compound & space group & functional & remark & result \\
\hline
cadmium sulfide & P63mc & r2SCAN+SOC & - & Seebeck coefficient S of the undoped material at 900 K -702 μV K⁻¹ \\
trigonal selenium & P3121 & r2SCAN+SOC & The undoped crystal's own electrons and holes change the coefficient by 10 μV/K or more up to 10¹⁸ per cm³ at 900 K, and the second set's often at heavier doping and lower temperature too. Those values hang on the gap, and on giving electrons and holes the same relaxation time. r2SCAN usually makes a gap too narrow. HSE06 gives these bands a gap of 1.54 eV & Seebeck coefficient S of the undoped material at 600 K -155 μV K⁻¹; Seebeck coefficient S of the undoped material at 900 K -25 μV K⁻¹ \\
AgAuBaGeSe4 & C2 & r2SCAN+SOC & The undoped crystal's own electrons and holes change the coefficient by 10 μV/K or more up to 10¹⁸ per cm³ at 600 K and up to 10¹⁹ at 900 K, and the second set's often at heavier doping and lower temperature too. Those values hang on the gap, and on giving electrons and holes the same relaxation time. r2SCAN usually makes a gap too narrow. HSE06 gives these bands a gap of 0.81 eV & Seebeck coefficient S of the undoped material at 300 K 90 μV K⁻¹; Seebeck coefficient S of the undoped material at 600 K 49 μV K⁻¹; Seebeck coefficient S of the undoped material at 900 K 37 μV K⁻¹ \\
Ba2O8Pt3 & C2/m & r2SCAN+SOC & The undoped crystal's own electrons and holes change the coefficient by 10 μV/K or more up to 10¹⁸ per cm³ at 900 K, and the second set's often at heavier doping and lower temperature too. Those values hang on the gap, and on giving electrons and holes the same relaxation time. r2SCAN usually makes a gap too narrow. HSE06 gives these bands a gap of 2.56 eV & Seebeck coefficient S of the undoped material at 600 K 378 μV K⁻¹; Seebeck coefficient S of the undoped material at 900 K 303 μV K⁻¹ \\
ThGeTe & I4/mmm & r2SCAN+SOC & The undoped crystal's own electrons and holes change the coefficient by 10 μV/K or more up to 10²⁰ per cm³ at 300 K, up to 10²¹ at 600 K and up to 10²¹ at 900 K, and the second set's often at heavier doping and lower temperature too. Those values, of which some even have their sign reversed, hang on the overlap, and on giving electrons and holes the same relaxation time. r2SCAN can close a real gap. HSE06 gives these bands no gap & undoped a-axis Seebeck coefficient at 600 K -26 μV K⁻¹; undoped a-axis Seebeck coefficient at 900 K -19 μV K⁻¹; intrinsic Seebeck coefficient along the c axis at 300 K 20 μV K⁻¹; intrinsic Seebeck coefficient along the c axis at 600 K 35 μV K⁻¹; intrinsic Seebeck coefficient along the c axis at 900 K 49 μV K⁻¹ \\
AgGa4InTe8 & C2 & r2SCAN+SOC & The undoped crystal's own electrons and holes change the coefficient by 10 μV/K or more up to 10¹⁸ per cm³ at 600 K and up to 10¹⁹ at 900 K, and the second set's often at heavier doping and lower temperature too. Those values, of which some even have their sign reversed, hang on the gap, and on giving electrons and holes the same relaxation time. r2SCAN usually makes a gap too narrow. HSE06 gives these bands a gap of 0.75 eV & Seebeck coefficient S of the undoped material at 300 K -380 μV K⁻¹; Seebeck coefficient S of the undoped material at 600 K -244 μV K⁻¹; Seebeck coefficient S of the undoped material at 900 K -189 μV K⁻¹ \\
Au2F6Pd & P-1 & r2SCAN+SOC & The undoped crystal's own electrons and holes change the coefficient by 10 μV/K or more up to 10²⁰ per cm³ at 600 K and up to 10²¹ at 900 K, and the second set's often at heavier doping and lower temperature too. Those values, of which some even have their sign reversed, hang on the gap, and on giving electrons and holes the same relaxation time. r2SCAN usually makes a gap too narrow. HSE06 gives these bands a gap of 1.90 eV; The holes are so heavy that they may hop rather than move in bands, which the calculation assumes & Seebeck coefficient S of the undoped material at 300 K -595 μV K⁻¹; Seebeck coefficient S of the undoped material at 600 K -409 μV K⁻¹; Seebeck coefficient S of the undoped material at 900 K -320 μV K⁻¹ \\
Y3AlC & Pm-3m & HSE06+SOC & - & Seebeck coefficient S of the undoped material at 300 K -32 μV K⁻¹; Seebeck coefficient S of the undoped material at 600 K -30 μV K⁻¹; Seebeck coefficient S of the undoped material at 900 K -23 μV K⁻¹ \\